{"compound": "YMg11Cu", "space_group": "C2/m", "method": "DFT-r2SCAN", "average Bader charge of Y [e]": 1.35, "average Bader charge of Mg [e]": 0.76, "average Bader charge of Cu [e]": -5.41}
{"compound": "HgGeSe", "space_group": "Pmn21", "method": "r2SCAN+rVV10", "average Bader charge of Hg [e]": 0.00, "average Bader charge of Ge [e]": 0.66, "average Bader charge of Se [e]": -0.66}
{"compound": "Ti10Ge3Sb3", "space_group": "P-62m", "method": "DFT-r2SCAN", "average Bader charge of Ti [e]": 1.04, "average Bader charge of Ge [e]": -1.75, "average Bader charge of Sb [e]": -1.72}
{"compound": "Mg14NiSn", "space_group": "Amm2", "method": "DFT-r2SCAN", "average Bader charge of Ni [e]": -3.74, "average Bader charge of Sn [e]": -2.75}
{"compound": "Hf4Zn2In5", "space_group": "P2/m", "method": "DFT-r2SCAN", "average Bader charge of Hf [e]": 1.07, "average Bader charge of Zn [e]": -0.76, "average Bader charge of In [e]": -0.55}
{"compound": "LaMg2Ag4", "space_group": "I4/mmm", "method": "DFT-r2SCAN", "average Bader charge of La [e]": 1.53, "average Bader charge of Mg [e]": 1.48, "average Bader charge of Ag [e]": -1.12}
{"compound": "Tb7IrBr12", "space_group": "R-3", "method": "r2SCAN+rVV10", "average Bader charge of Tb [e]": 1.72, "average Bader charge of Ir [e]": -3.16, "average Bader charge of Br [e]": -0.74}
{"compound": "C13H11ClN2O2", "space_group": "P-1", "method": "r2SCAN+rVV10", "average Bader charge of C [e]": 0.29, "average Bader charge of H [e]": 0.16, "average Bader charge of O [e]": -1.26, "average Bader charge of N [e]": -1.34, "average Bader charge of Cl [e]": -0.26}
{"compound": "Pd2CuSn", "space_group": "Fm-3m", "method": "DFT-r2SCAN", "average Bader charge of Pd [e]": -0.48, "average Bader charge of Cu [e]": 0.22, "average Bader charge of Sn [e]": 0.73}
{"compound": "La8Ag2Au", "space_group": "C2/m", "method": "DFT-r2SCAN", "average Bader charge of La [e]": 0.72, "average Bader charge of Ag [e]": -1.80, "average Bader charge of Au [e]": -2.12}
{"compound": "MgPd6Al8", "space_group": "R-3", "method": "DFT-r2SCAN", "average Bader charge of Mg [e]": 1.59, "average Bader charge of Pd [e]": -2.53, "average Bader charge of Al [e]": 1.70}
{"compound": "K2LiHgCl5", "space_group": "Cmc21", "method": "r2SCAN+rVV10", "average Bader charge of K [e]": 0.86, "average Bader charge of Li [e]": 0.90, "average Bader charge of Hg [e]": 0.94, "average Bader charge of Cl [e]": -0.71}